We ran r2SCAN on BiIn2SbO8 (Cmmm, No. 65) and found that its m*_h,a is 1.4 m0, its effective mass of holes in the c direction is 2.3 m0 and its hole effective mass along [010] is 2.3 m0.
We ran HSE06 on C6H3KN2O4 (Cc, No. 9) and found that its theoretical minimum direct energy gap is 3.95 eV and its theoretical energy gap including spin-orbit interaction is 3.87 eV.
We ran r2SCAN+rVV10 on KSbSeS (P-1) and found that its elastic modulus c11 is 38.9 GPa, its elastic modulus c12 is 6.8 GPa, its elastic modulus c13 is 9.9 GPa, its elastic modulus c22 is 36.8 GPa, its elastic modulus c23 is 10.0 GPa and its elastic modulus c33 is 65.5 GPa.
We ran r2SCAN+rVV10 on P42/mnm TiO2(100) on R-3c Al2O3(01-12) and found that its interfacial work of separation is 1.47 J m-2, its shortest nearest-neighbor distance across the interface is 1.78 Å and its interface dipole barrier is 0.439 eV.
When Ag2AuTlTiTe4 (P-42m) is calculated with PBEsol, the lowest optical-branch frequency at the BZ center (negative for an imaginary mode) is 31.37 cm⁻¹.
When Ba2Zr3S8 (C2/m, No. 12) is calculated with r2SCAN+rVV10, the distance between the nearest zirconium and sulfur atoms is 2.50 Å and the distance between the nearest barium and sulfur atoms is 3.06 Å.
When Lu6Ni2Sn (Immm) is calculated with r2SCAN, the L* (CIELAB colour) is 78, the CIELAB a* is 0.00, the CIELAB b* is 4 and the C* value in CIELAB color space is 4.
We ran EAM (force field) on Co4PtNi (P6/mmm) and found that its lowest optical-branch frequency at the BZ center (negative for an imaginary mode) is -92.58 cm⁻¹.